- monoclinic Hf1 O8 Sr1 V2 (C2/m, no. 12): vdW-DF2 unit cell volume (24 atoms) 390.9 Å³